{"compound": "Sn2Ge3Si3", "space_group": "R3m", "method": "DFT (PBEsol)", "volume of the conventional unit cell (hexagonal axes) [Å³]": 586.8, "number of formula units Z": 3}
{"compound": "ZrTiO4", "space_group": "Pc, No. 7", "method": "DFT (PBE)", "volume of the conventional unit cell [Å³]": 134.3, "number of formula units Z": 2, "volume per atom [Å³]": 11.19}